LiVS2 (R3m), temperature: 300 | Boltzmann equation in r2SCAN | mean width of the phonons, as a share of their frequency, in r2SCAN at 300 K 1.6 % | share of the lattice thermal conductivity that is tunnelling between modes at 300 K by the Boltzmann equation in r2SCAN 1.78 %